Computed values

## monoclinic ZrO2 [P21/c], C on O's site next to Ti on Zr's site
r2SCAN meta-GGA results
transition level above valence band (+4/+2): 1.74 eV
transition level above valence band (+2/-2): 2.41 eV

## monoclinic U2VS6 [No. 14]
r2SCAN meta-GGA results
band centre from the Fermi level (filled shells, S 3p): -2.98 eV

## tetragonal SnGe3 [No. 115]
r2SCAN meta-GGA results
plasma frequency: 0.66 eV
rms Fermi velocity: 4.25 ×10⁵ m/s
resistivity times mean free path: 529 ×10⁻¹⁶ Ω m²
lowest plasma frequency: 0.63 eV
highest plasma frequency: 0.67 eV
resistivity times mean free path along best axis: 524 ×10⁻¹⁶ Ω m²

## CsCl-type RuSi [No. 221], dilute Ga impurity
r2SCAN meta-GGA results
remark: it replaces Si
heat of solution at saturation: -0.11 eV
change of volume: 1.3 Å³ per solute atom